Calculated properties

AuNiMn<sub>2</sub>Sb<sub>2</sub> (P-4m2, No. 115) / r2SCAN / density 8.65 g/cm³ / energy above competing phases 7 meV/atom / cohesive energy 3.57 eV/atom / states at Fermi level 0.18 per eV per atom
Al<sub>2</sub>NiCaH (Pmn2<sub>1</sub>, No. 31), NM calculation / r2SCAN / density 3.19 g/cm³ / cohesive energy 3.68 eV/atom / states at Fermi level 0.26 per eV per atom